Calculated properties

C on As's site in Ca3AsCl3 (Pm-3m) (in the growth that favours it most) was studied in r²SCAN+rVV10 with HSE06 band edges, where its defect formation energy E^f for a mid-gap Fermi level equals 1.36 eV.

Within r²SCAN with HSE06 band edges, La_i in orthorhombic lanthanum scandate (Pnma, #62) (remark: further charges may be stable) is found to have a (3+/2+) level relative to the valence band maximum of 4.13 eV, a (3+/2+) level's depth below the conduction band minimum of 1.72 eV, a (2+/+) level relative to the valence band maximum of 4.56 eV, a (2+/+) level's depth below the conduction band minimum of 1.29 eV, a (+/−) level relative to the valence band maximum of 4.69 eV and a (+/−) level's depth below the conduction band minimum of 1.16 eV.

N_i in C3 In2 N6 (R-3c, #167) was studied in r²SCAN with HSE06 band edges (remark: further charges may be stable), where its spectral width of the emission at T = 300 K (h⁺ capture, initial q = -1) equals 0.72 eV.

Within DFT-r2SCAN, scandium zirconium nitride (ScZr6N8) (Fm-3m, #225) is found to have an average Bader charge of Sc of 1.83 e, an average Bader charge of Zr of 2.16 e and an average Bader charge of N of -1.85 e.

Within DFT-r2SCAN, Mg6Zn5In intermetallic (P2/m, #10) is found to have a reflectivity (450 nm) of 81 %, a reflectivity (550 nm) of 74 %, a reflectivity (633 nm) of 84 % and a reflectivity (650 nm) of 87 %.

ZrTaCo4 intermetallic (F-43m, #216) was studied in DFT-r2SCAN, where its d ln M/d ln V equals 1.56 and its inverse volume compressibility equals 200 GPa.

Cd1 Mg1 S2 Te3 Zn3 (Cm, #8) was studied in DFT-PBEsol (remark: doubtful), where its static k value equals 10.3.

Within r²SCAN+U, Sr3NiIrO6 (R-3c) is found to have an arithmetic mean of the phonon frequencies of 280 cm-1, a first-moment Debye temperature of 537 K, a maximum phonon gap width Δω_max of 47 cm-1, an E_ZPE of 52.1 meV/atom and a constant-volume specific heat capacity at 298 K of 0.377 J/g·K.

Within DFT-r2SCAN, LaAgZn (Imm2) is found to have a Drude plasma energy ħΩ_p of 3.31 eV, a root-mean-square Fermi velocity of 4.12 ×10⁵ m/s, a ρ0λ product of 21.3 ×10⁻¹⁶ Ω m², a minimum plasma energy ħω_p of 2.49 eV, a Drude plasma energy (maximum over directions) of 3.88 eV and a resistivity–mean free path product along the best axis of 18.1 ×10⁻¹⁶ Ω m².

Within r²SCAN+rVV10 shifted to the HSE06 gap, In1 La1 Po2 (Amm2, #38) is found to have a refractive index na at 589 nm of 2.47, a refractive index along the b axis at 589 nm of 3.14 and a refractive index along the c axis at 589 nm of 4.98.

barium indium tantalum sulfide (Ba2InTaS6) (P21/c, #14) was studied in r²SCAN+rVV10, where its electron effective mass along the b axis equals 0.49 m_e, its conduction-band effective mass 6° off the bc-plane normal equals 0.51 m_e and its electron effective mass along a direction 6° from [001] equals 0.54 m_e.

Within DFT-r2SCAN, YFePdSi2 (I-4m2) is found to have a Si 3p PDOS per atom integrated over occupied states of 3.1 and an EF-referenced center of mass of the occupied Si 3p partial DOS of -3.52 eV.

Within r²SCAN+rVV10, C14H12BrNO (P21, #4) is found to have an electron effective mass at 4° from the a axis of 3.3 m_e, an electron effective mass along the b axis of 8.4 m_e and a me* at 4° from the ab-plane normal of 11 m_e.

lithium zinc tin sulfide (Li2ZnSnS4) (I-42m, #121) was studied in DFT (LDA), where its bulk modulus K equals 50 GPa.

Within r²SCAN+rVV10 shifted to the HSE06 gap, barium cerium copper selenide (Ba2CeCu2Se5) (C2/m, #12) is found to have a calculated optical absorption onset relative to Eg of 0.23 eV, an optical absorption edge at 10 μm⁻¹ (direct transitions only) of 1.80 eV, a direct optical absorption coefficient α at λ = 589 nm of 17 per μm and an ideal PCE at 0.5 μm absorber thickness (direct transitions only) of 25.6 %.

WN2 (tungsten dinitride) (P6422, #181) was studied in r²SCANh, where its total magnetic moment per atom equals 0.00 μB per atom.